1. inverse trirutile Cr2WO6, temperature: 300, mass of: W, mass: 52.0: Boltzmann equation in r²SCAN+U, with W's mass set to 52 mean width of the phonons, as a share of their frequency, at 300 K by the Boltzmann equation in r2SCAN+U, with one element's mass changed 0.86 %, share of the lattice thermal conductivity that is tunnelling between modes at 300 K by the Boltzmann equation in r2SCAN+U, with one element's mass changed 1.37 %, share of the heat-carrying phonons' scattering that is by four-phonon collisions at 300 K by the Boltzmann equation in r2SCAN+U, with one element's mass changed 2.6 %, free path beyond which half of the heat is carried at 300 K by the Boltzmann equation in r2SCAN+U, with one element's mass changed 82.5 nm